Bi$_2$Ac$_2$IBr [P2$_1$/m] | the learned potential PET-MAD, at its own relaxed structure and not DFT's | volume in a learned potential, at its own relaxed structure: 38.76 Å³ per atom | formation energy in a learned potential, at its own relaxed structures: -1.409 eV per atom | energy above rivals in a learned potential, at its own relaxed structures: 32 meV per atom
Zn$_4$SiB$_2$S$_9$ [P2] | the learned potential PET-MAD, at its own relaxed structure and not DFT's | volume in a learned potential, at its own relaxed structure: 20.91 Å³ per atom | formation energy in a learned potential, at its own relaxed structures: -0.733 eV per atom | energy above rivals in a learned potential, at its own relaxed structures: 64 meV per atom